Calculated properties

HfZnAl4 (Cmmm); r²SCAN; bare conduction-electron plasma energy Ep: 4.98 eV; minimum unscreened plasma energy over polarizations: 4.24 eV; energy of the lowest plasmon mode: 16.24 eV; −Re(ε)/Im(ε) at a wavelength of 633 nm: 0.06; absorptance averaged over the solar spectrum in the opaque limit: 34 %; daylight transmittance of a 10 nm film: 9 %
C6H10O6 (C2); r2SCAN+rVV10; average partial charge on carbon by Bader partitioning: 0.91 e; average partial charge on hydrogen by Bader partitioning: 0.18 e; average partial charge on oxygen by Bader partitioning: -1.21 e
Ta3Nb2VC6 (010) (C2/m), 9.3 Å film; r²SCAN; calculated energy gap: 0.00 eV
TiRhSi (Pnma); r²SCAN; modulus of rigidity: 98.6 GPa; Young's modulus E: 254 GPa; Poisson's ratio: 0.29; mass per unit volume: 6.91 g cm⁻³; bulk modulus: 201 GPa; elastic anisotropy (universal index): 0.20
Mn2Al3Ge (C2), (13-1) surface; r²SCAN; surface formation energy: 1.29 J/m2
Sc3Ag4Zn4 (Immm); r²SCAN; width of the energy range where the principal components of Re ε differ in sign: 0.00 eV; average interband ε₂ between 800 and 2500 nm: 43
Ag3Ni2O6 (C2/m); r²SCAN; average volume per atom: 11.6 Å3/atom
Rb2MgH2F2 (I4/mmm); r²SCAN; first-neighbor distance r(Mg–F): 2.01 Å; first-neighbor distance r(Mg–H): 2.03 Å; first-neighbor distance r(Rb–F): 2.86 Å